Bi₆MoO₁₂ (R3̄) by r2SCAN meta-GGA → VB1–VB2 splitting 0.00 eV
WNb (Cmme) by GGA-PBEsol → average volume per atom 16 Å³ per atom
In₂GaAlSb₄ (P4̄m2), neutral Sb monovacancy (VSb) (next to 2 Ga and 2 In), vs. pure elements, 32 atoms/cell by r2SCAN meta-GGA (remark: doubtful) → defect formation energy 2.5 eV
Au₂TlBi₄ (P4₂/mnm) by r2SCAN+rVV10 → theoretical density 11.92 g/cc, crystal binding energy relative to isolated atoms 2.81 eV atom⁻¹, Fermi-level density of states 0.36 per eV per atom